Simulation summary

| Formula | Space group | Theory | Result | experimental value |
|---|---|---|---|---|
| Y2TiSnO7 | Imma | r²SCAN shifted to the HSE06 gap | direct absorption onset at α = 1 μm⁻¹ 4.89 eV; theoretical optical absorption onset relative to Eg 0.28 eV; direct absorption onset at α = 10 μm⁻¹ 5.10 eV; α_direct at λ = 589 nm 0.00 per μm; theoretical maximum power conversion efficiency of a 0.5 μm thick solar cell from direct absorption 0.0 % | - |
| TlPmGeCl6 | P-31c | r²SCAN+rVV10 shifted to the HSE06 gap | long-wavelength refractive index 1.93; high-frequency dielectric constant 3.72; 589 nm refractive index 1.99; long-wavelength refractive-index anisotropy 0.038; birefringence (λ = 589 nm) 0.046; Abbe number Vd 20 | - |
| Ca4Sn6AlZn | P1 | HSE06 hybrid DFT | cell volume per atom 26.7 Å³ per atom | - |
| SiGe7 | Pmm2 | HSE06 hybrid DFT | theoretical direct gap Eg,dir 1.096 eV | - |
| H-type lanthanum pyrosilicate | - | r²SCAN shifted to the HSE06 gap | long-wavelength refractive index 1.78; high-frequency dielectric constant 3.18; 589 nm refractive index 1.80; long-wavelength refractive-index anisotropy 0.026; birefringence (λ = 589 nm) 0.027; Abbe number Vd 59 | La2Si2O7 (phase not stated): refractive index 1.762 (at 589 nm, greatest principal value) |
| kermesite (antimony oxysulfide) | P-1 | r²SCAN+rVV10 | formation energy per atom -0.70 eV atom⁻¹ | - |
| CoNi3As2 | Ibam | r2SCAN meta-GGA | ρλ along the worst axis 30.7 ×10⁻¹⁶ Ω m² | - |
| FrAm(SeO4)2 | P-1 | r2SCAN meta-GGA | electron effective mass me* at 6° to [110] 29 m_0 | - |